DFT results

When SiO2 (amorphous) is measured, the surface electron affinity is 0.9 eV (300 K, approximate). We ran DFT (LDA) on the (100) face of low cristobalite (silica) (d_slab = 10.0 Å) and found that its surface EA is 5.65 eV. When LiBe2(BO3)Cl2 (C2, #5) is calculated with r2SCAN+rVV10, the cell volume per atom is 14.2 Å³/atom. When Hf3Ta2O11 (P21/c, #14) is calculated with DFT-HSE06, the theoretical minimum direct band gap is 5.03 eV, the density ρ is 10.70 g/cm³ and the energy above the convex hull of competing phases is 22 meV/atom. When AsTeI (Pmn21, #31) is calculated with r2SCAN+rVV10, the net magnetic moment μ is 0.00 Bohr magnetons per atom. When ZnThN2 (R-3m, #166) (temperature: 300) is calculated with DFT-r2SCAN, the 4-phonon to total scattering rate ratio for heat-carrying modes (phonon BTE, r2SCAN, 300 K) is 8 % and the phonon mean free path at which the normalized cumulative κ_L reaches 0.5 (BTE with r2SCAN, T = 300 K) is 153.7 nm. We ran DFT-PBEsol on MgPt2Sn2 (P-4m2) and found that its net magnetic moment μ is 0.00 Bohr magnetons per atom. We ran DFT-r2SCAN on KAsS2 (C2/c, #15) and found that its net magnetic moment μ is 0.00 Bohr magnetons per atom. We ran DFT-PBE on rock-salt tantalum carbide (remark: doubtful) and found that its density of states within about 0.4 eV of the Fermi energy is 0.319 states/eV per atom. We ran DFT-PBE on ordered Zr0.25Ti0.75C (Pm-3m, #221) and found that its E_form is -0.84 eV per atom. We ran r2SCANh on SrTiTeO6 (P312, #149) and found that its E_form is -2.46 eV per atom. When ordered GaSb0.5P0.5 (I-42d, #122) is calculated with DFT-HSE06, the theoretical band-gap energy is 1.58 eV. When FeBO3 (R-3c) is measured, the ordered moment is 4.7 μB (for Fe, 77 K). We ran DFT-PBEsol on calcite-type iron borate (collinear AFM, moments changing sign from one (0001) plane to the next) and found that its maximum local spin moment is 3.676 μB and its energy relative to the ferromagnetically initialized state is -285.5 meV per Fe atom.